- Fe2AlSi (space group P4/mmm): PBEsol mean atomic volume 10.8 Å³/atom